DFT results

Q: What does rev-vdW-DF2 give for LiCuO (space group I4/mmm, no. 139)?
A: The net magnetisation per formula unit is 0.00 Bohr magnetons.

Q: What does DFT (r2SCAN) give for Pb2PoS (space group R-3m, no. 166)?
A: The net magnetisation per formula unit is 0.00 Bohr magnetons.

Q: What does DFT (r2SCAN) give for Cs3Ca2Cl7 (space group I4/mmm)?
A: The net magnetisation per formula unit is 0.00 Bohr magnetons.

Q: What does DFT (r2SCAN) give for Ti2CS (space group P63/mmc)?
A: The net magnetisation per formula unit is 0.00 Bohr magnetons.

Task: estimate the DFT (r2SCAN) result for Rb3W2Si2N8 (space group P-4m2, no. 115) (remark: the magnetic order is undecided).
Answer: net magnetisation per formula unit 0.91 Bohr magnetons

Q: What does DFT-PBE give for YWB2 (space group Pnma, no. 62)?
A: The net magnetisation per formula unit is 0.00 Bohr magnetons.

Q: What does DFT (r2SCAN) give for Fe2O3 (space group C2, no. 5)?
A: The net magnetisation per formula unit is 2.5 Bohr magnetons.

Q: What does r²SCAN+rVV10 give for BaOsCl6 (space group R-3m)?
A: The net magnetisation per formula unit is 0.00 Bohr magnetons.

Q: What does r²SCAN+rVV10 give for KLiBr2 (space group R-3m)?
A: The net magnetisation per formula unit is 0.00 Bohr magnetons.

Task: estimate the r²SCAN+rVV10 result for orthorhombic LiMgN.
Answer: net magnetisation per formula unit 0.00 Bohr magnetons

Q: What does DFT-PBEsol give for Cr2Ir5Au (space group I4/mmm) (remark: another spin order may be lower)?
A: The net magnetisation per formula unit is 3.29 Bohr magnetons.

Task: estimate the DFT-PBE result for Th5Ge2S3 (space group I4/mmm, no. 139).
Answer: net magnetisation per formula unit 0.00 Bohr magnetons

Task: estimate the r²SCAN+U result for Mn2O3 (space group Immm) (remark: the magnetic order is undecided).
Answer: net magnetisation per formula unit 0.00 Bohr magnetons

Q: What does DFT (r2SCAN) give for Cs3Ag2HP4O14 (space group P-1, no. 2)?
A: The net magnetisation per formula unit is 0.00 Bohr magnetons.

Task: estimate the r²SCAN+rVV10 result for MnGaSe3 (space group Cmc2_1, no. 36).
Answer: net magnetisation per formula unit 4.0 Bohr magnetons

Q: What does DFT (r2SCAN) give for Ti4AgGaC2 (space group P6_3/mmc, no. 194) (remark: the magnetic order is undecided)?
A: The net magnetisation per formula unit is 0.59 Bohr magnetons.

Q: What does rev-vdW-DF2 give for LiBrO3·H2O (space group Cm, no. 8)?
A: The net magnetisation per formula unit is 0.00 Bohr magnetons.

Task: estimate the DFT (r2SCAN) result for Cr2VO5 (space group Cmcm, no. 63).
Answer: net magnetisation per formula unit 7.00 Bohr magnetons

Task: estimate the r²SCAN0 result for Sr3Ga2O6 (space group P2_1/c, no. 14).
Answer: net magnetisation per formula unit 0.00 Bohr magnetons

Q: What does DFT (r2SCAN) give for CoGaGe2 (space group P3m1, no. 156)?
A: The net magnetisation per formula unit is 0.00 Bohr magnetons.

Q: What does DFT (r2SCAN) give for Tl2CuAsO4 (space group P2_1, no. 4)?
A: The net magnetisation per formula unit is 0.00 Bohr magnetons.

Q: What does DFT (r2SCAN) give for Ac4Al3CrO12 (space group Im-3m) (remark: the magnetic order is undecided)?
A: The net magnetisation per formula unit is 3.0 Bohr magnetons.

Q: What does MS2 give for Ta2Nb3 (space group Fmmm)?
A: The net magnetisation per formula unit is 0.00 Bohr magnetons.

Task: estimate the DFT (r2SCAN) result for CsRb2Ag2GaSeS3 (space group P21/c).
Answer: net magnetisation per formula unit 0.00 Bohr magnetons